- CrMoCl6 in Fdd2, orthorhombic: HSE06+D3 volume 23.0 Å³ per atom